Simulation summary

tetragonal Ir<sub>2</sub>Si<sub>2</sub>Sr (I4/mmm) by PET-OMAD-S (machine-learned potential) => lowest optical phonon frequency at Γ (imaginary shown as negative) 130.1 cm⁻¹
beta-trisilicon tetranitride, +1.12% shear deformation between [0001] and [11-20] by r²SCAN => lowest optical phonon frequency at Γ (imaginary shown as negative) 185.0 cm⁻¹
hexagonal AsBa (P-62m) by PET-OMat-S (machine-learned potential) => lowest optical phonon frequency at Γ (imaginary shown as negative) 62.89 cm⁻¹, direction-averaged lattice contribution to the thermal conductivity at 300 K 1.512 W/mK, lattice thermal conductivity perpendicular to the c axis at 300 K 1.522 W/mK, lattice thermal conductivity κ<sub>L</sub> along c at 300 K 1.492 W/mK, mean phonon thermal conductivity κ<sub>ph</sub> at 300 K, excluding phonon-isotope scattering 1.514 W/mK
trigonal K<sub>2</sub>PdF<sub>6</sub> (potassium hexafluoropalladate(IV)) (P-3m1) by r2SCAN+D3(BJ) => lowest optical phonon frequency at Γ (imaginary shown as negative) 76.35 cm⁻¹, average ε<sub>∞</sub> 2.484, isotropically averaged refractive index n(λ → ∞) 1.576, birefringence Δn (n<sub>e</sub> − n<sub>o</sub>) -0.052
rocksalt cadmium(II) oxide, -2.25% biaxial strain parallel to (110), zero out-of-plane strain by rev-vdW-DF2 => lowest optical phonon frequency at Γ (imaginary shown as negative) 280.0 cm⁻¹
tetragonal AuLu<sub>3</sub>Ni<sub>2</sub> (P4/mmm) by HISS => lowest optical phonon frequency at Γ (imaginary shown as negative) 44.63 cm⁻¹
cubic LiLuPdSn (F-43m) by SG4 => lowest optical phonon frequency at Γ (imaginary shown as negative) 138.1 cm⁻¹, birefringence Δn (n<sub>e</sub> − n<sub>o</sub>) 0.000
orthorhombic BrI<sub>2</sub>La (Cmcm) by r2SCAN+D3(BJ) => lowest optical phonon frequency at Γ (imaginary shown as negative) 47.64 cm⁻¹
trigonal CLa<sub>2</sub>N<sub>2</sub>O<sub>2</sub> (P-3m1) by r²SCAN => lowest optical phonon frequency at Γ (imaginary shown as negative) 89.17 cm⁻¹, average ε<sub>∞</sub> 3.958, isotropically averaged refractive index n(λ → ∞) 1.990, birefringence Δn (n<sub>e</sub> − n<sub>o</sub>) 0.282
hexagonal Hf<sub>2</sub>NPd (P6<sub>3</sub>/mmc) by PET-MAD-S 1.6 (machine-learned potential) => lowest optical phonon frequency at Γ (imaginary shown as negative) 36.14 cm⁻¹
trigonal NbNi<sub>2</sub>TiZn<sub>2</sub> (P-3m1), uniaxial [1-100] strain of -2% by PET-OMat-S (machine-learned potential) => lowest optical phonon frequency at Γ (imaginary shown as negative) 89.18 cm⁻¹
KNaTl2Cl4 (P2/m) by MACE-MPA-0 (machine-learned potential) => lowest optical phonon frequency at Γ (imaginary shown as negative) 20.43 cm⁻¹
NiSn (P63/mmc), +1.5% uniaxial strain along [0001], other dimensions held by WC => lowest optical phonon frequency at Γ (imaginary shown as negative) 139.2 cm⁻¹
tetragonal C<sub>2</sub>CuK (P4<sub>2</sub>/mmc) by HSE => lowest optical phonon frequency at Γ (imaginary shown as negative) 46.35 cm⁻¹
Cu3Au-type Cu<sub>3</sub>Pd by PET-MAD-S 1.6 (machine-learned potential) => lowest optical phonon frequency at Γ (imaginary shown as negative) 132.5 cm⁻¹
tetragonal WO<sub>3</sub> (tungstic oxide) (P-42<sub>1</sub>m), (100) plane strained biaxially by -2.25% by GGA-PBEsol => lowest optical phonon frequency at Γ (imaginary shown as negative) 60.90 cm⁻¹
Sr2Cu2SiGe (P-6m2) by GGA-PBEsol => lowest optical phonon frequency at Γ (imaginary shown as negative) 75.27 cm⁻¹
rhombohedral AlNb<sub>2</sub>V<sub>3</sub> (R-3m), (11-20) plane strained biaxially by +2.4% by r²SCAN => lowest optical phonon frequency at Γ (imaginary shown as negative) 124.3 cm⁻¹
Sr4CdSnP2As2 (Pm) by r²SCAN => lowest optical phonon frequency at Γ (imaginary shown as negative) 38.17 cm⁻¹
trigonal F<sub>6</sub>InNaSn (P312) by PET-MAD-S 1.6 (machine-learned potential) => lowest optical phonon frequency at Γ (imaginary shown as negative) 45.32 cm⁻¹
cubic magnesium fluorozirconate by GGA-PBEsol => lowest optical phonon frequency at Γ (imaginary shown as negative) 26.80 cm⁻¹, average ε<sub>∞</sub> 2.038, isotropically averaged refractive index n(λ → ∞) 1.427, birefringence Δn (n<sub>e</sub> − n<sub>o</sub>) 0.000
rhombohedral AlCuSr<sub>2</sub> (R3m) by MACE-MPA-0 (machine-learned potential) => lowest optical phonon frequency at Γ (imaginary shown as negative) 74.25 cm⁻¹
hexagonal Al<sub>3</sub>Hf<sub>2</sub>Zr<sub>2</sub> (P6/mmm) by PET-OMat-S (machine-learned potential) => lowest optical phonon frequency at Γ (imaginary shown as negative) 91.96 cm⁻¹
monoclinic Sr<sub>2</sub>PbO<sub>4</sub> (strontium orthoplumbate) (P2<sub>1</sub>/m) by r²SCAN => lowest optical phonon frequency at Γ (imaginary shown as negative) -101.1 cm⁻¹, average ε<sub>∞</sub> 3.543, isotropically averaged refractive index n(λ → ∞) 1.882